compound & symmetry & functional & unit cell volume (Z = 2) [Å³] \\
\hline
tetragonal SrBiO$_2$Br & I4mm, no. 107 & optB86b-vdW & 208.8 \\